First-principles data

formula, symmetry, method, remark, result
Pb3MgO4, P4/mmm, r2SCAN, -, cell volume 141.6 Å³; number of atoms in the cell 8
tetragonal Rb2ZnGeTe4, I-42m, HSE06+D3, -, cell volume 504.3 Å³; number of atoms in the cell 16
tetragonal Zn4S3Te, P-4m2, PBEsol+D3, -, cell volume 168.8 Å³; number of formula units Z 1
monoclinic Rb2GeS3, C2/m, HSE06, -, cell volume (24 atoms) 763.7 Å³
tetragonal ZnIn2SnP4, I-4, r2SCAN, -, cell volume (16 atoms) 386.2 Å³
trigonal Pb3Hg5S7Se, P3m1, PBEsol, -, cell volume 462.7 Å³; number of atoms in the cell 16
Fe2BiSbO8, Immm, HISS, not the ground state, cell volume 270.0 Å³; number of atoms in the cell 24; volume per atom 11.25 Å³
Pt2Pd4In, C2/m, PBEsol, -, cell volume 213.4 Å³; number of formula units Z 2
tetragonal MgZn4Te5, I-4, r2SCAN+rVV10, -, cell volume 582.2 Å³; number of formula units Z 2
cubic CuSn4S8, F-43m, r2SCAN, -, cell volume (52 atoms) 1156 Å³; volume per atom 22.24 Å³
rhombohedral BaHgO2, R-3m, r2SCAN+rVV10, -, "cell volume (hexagonal axes, Z = 3) 281.0 Å³"
YMn6Al6, Imm2, r2SCAN, -, cell volume 405.9 Å³; number of atoms in the cell 26; volume per atom 15.61 Å³
HgZn3S2Se2, Amm2, Stillinger-Weber (force field), -, cell volume 362.9 Å³; number of formula units Z 2; volume per atom 22.68 Å³
trigonal CdHgZnS3, P3m1, LDA, -, cell volume (6 atoms) 133.8 Å³
trigonal thallium(I) sulfide, P-3m1, vdW-DF-cx, -, cell volume (Z = 1) 88.74 Å³
hexagonal CaPdAs, P-6m2, PBEsol, -, cell volume (Z = 1) 61.63 Å³; volume per atom 20.54 Å³
Gd2(CN2)3, C2/m, r2SCAN+rVV10, -, cell volume (22 atoms) 287.1 Å³
tetragonal CaMnF4, I4/mcm, SevenNet-l3i5 (machine-learned potential), -, cell volume (Z = 4) 319.7 Å³; volume per atom 13.32 Å³
monoclinic InZr3N5, C2/m, r2SCAN, -, cell volume (Z = 16) 1953 Å³
tetragonal Ta3Nb3Ru2, I4mm, HSE06, -, cell volume 267.7 Å³; number of formula units Z 2
hexagonal Ba3As2Sb, P-62m, PBEsol, -, cell volume (Z = 2) 448.8 Å³; volume per atom 37.40 Å³
LiSmS2, R-3m, MACE-MPA-0 (machine-learned potential), -, "cell volume (hexagonal axes, 12 atoms) 258.4 Å³"
hexagonal LiCd2, P6/mmm, PBE+D3(BJ), -, cell volume (3 atoms) 60.16 Å³; volume per atom 20.05 Å³
C16H28CoN2O8, P-1, r2SCAN+rVV10, -, cell volume 424.6 Å³; number of formula units Z 1; volume per atom 7.720 Å³